Calculated properties

| formula | space group | case | functional | remark | result |
|---|---|---|---|---|---|
| KO₂Cl | Cmcm | point defect Se_Cl, 1 of 8 replaced | DFT (r2SCAN) | - | net spin moment of the cell 1 μB |
| MgCdZn₂O₄ | I4̄2m | neutral point defect V_Cd, supercell of 32 atoms | LAK | - | net spin moment of the cell 2 μB; largest spin moment on one atom 0.423 μB |
| TaVO₅ | Pnma | point defect As_O (site 1 of 4), 1 of 20 replaced | DFT (r2SCAN) | doubtful | net spin moment of the cell 0.500 μB; largest spin moment on one atom 0.234 μB |
| Cd₂MnHgTe₄ | Pmm2 | point defect Bi_Mn, 1 of 4 replaced | DFT (LDA) | doubtful: the moment doesn't fit the electron count, so bands are partly filled on this k-mesh | net spin moment of the cell 4.71 μB; largest spin moment on one atom 4.608 μB |
| ilmenite-type ZnSiO3 | R-3 | Au substituting for Zn, 1 in 8 | mBJ | - | net spin moment of the cell 1 μB; largest spin moment on one atom 0.572 μB |
| stannite Cu2ZnSiTe4 | I-42m | As substituting for Zn, 1 in 4 | r²SCAN+rVV10 | doubtful | net spin moment of the cell 0.111 μB; largest spin moment on one atom 0.039 μB |
| KTlTe₂ | I4/mcm | point defect Pb_Tl, 1 of 8 replaced | HISS | doubtful | net spin moment of the cell 1 μB |
| chalcopyrite CdGeAs₂ | - | point defect Zr_Cd, 1 of 8 replaced | DFT (r2SCAN) | - | net spin moment of the cell 1.926 μB; largest spin moment on one atom 0.797 μB |
| chalcopyrite CdGeP₂ | I4̄2d | point defect Sn_P, 1 of 16 replaced | DFT (PBEsol) | doubtful | net spin moment of the cell 0.104 μB; largest spin moment on one atom 0.017 μB |
| TiV₂MoO₆ | R3 | point defect Sc_Ti, 1 of 4 replaced | DFT (PBEsol) | doubtful: the cell isn't fully relaxed | net spin moment of the cell 7.489 μB; largest spin moment on one atom 1.476 μB |
| ordered Ga₀.₂₅Al₀.₇₅N | P4̄m2 | neutral point defect V_Al (site 1 of 2), supercell of 32 atoms | DFT (PBEsol) | doubtful | net spin moment of the cell 0.375 μB; largest spin moment on one atom 0.068 μB |
| SiP | - | point defect Al_Si in a sheet, 1 of 32 replaced | DFT (r2SCAN) | - | net spin moment of the cell 1 μB; largest spin moment on one atom 0.079 μB |